DFT-r2SCAN gives MgRuO4 [Pnc2, no. 30] (absolute temperature 600 K) a median free path ℓ of the phonons that carry heat of 11 nm, a median heat-carrier speed of 3.7 km s⁻¹ and a median lifetime of heat-carrying phonons of 2.4 ps.
MACE-MPA-0 (machine-learned potential) gives Ni2In3 [P-3m1, no. 164] (uniaxial strain ε = +1.6% along [11-20]) an E_strain of 1.523 meV atom⁻¹ and a uniaxial stress (tension positive) of 1.669 GPa.
DFT-r2SCAN predicts that a (010)-oriented surface of Cu2MgSiSe3S [Pmn2_1, no. 31] has a surface ionization potential of 5.16 eV.
DFT-r2SCAN gives ZrTiMoRh [P4mm] an interband contribution to ε_2 at 0.5 eV of 80, an interband contribution to ε_2 at 0.75 eV of 68, an interband contribution to ε_2 at 1 eV of 53, an interband contribution to ε_2 at 1.25 eV of 38, an interband contribution to ε_2 at 1.5 eV of 32 and an interband contribution to ε_2 at 2 eV of 27.
DFT-r2SCAN predicts that Y2RuSn2 [C2/m, no. 12] has a D(E_F) of 0.46 per eV per atom.
SevenNet-l3i5 (machine-learned potential) predicts that diiron silicide (Fe2Si) [P-3m1, no. 164] ((0001)-plane biaxial strain: -0.5%) (remark: without LO-TO splitting) has a highest phonon wavenumber at q = 0 (without LO–TO splitting) of 360 cm⁻¹.
DFT-r2SCAN gives CaAg2 [P6/mmm] a visible light transmission (VLT) through a 10 nm film of 34 %, a width of the hyperbolic frequency range of 0.27 eV and an interband ε_2 averaged over 800–2500 nm of 13.
r²SCAN+rVV10 predicts that GdTmAg2Te4 [Cmm2, no. 35] (remark: 4f levels left out) has an energy above the convex hull of 1 meV atom⁻¹, a crystallographic density D_x of 7.52 g/cm^3 and a total magnetization excluding the 4f moments of thulium of 0.00 μB per formula unit.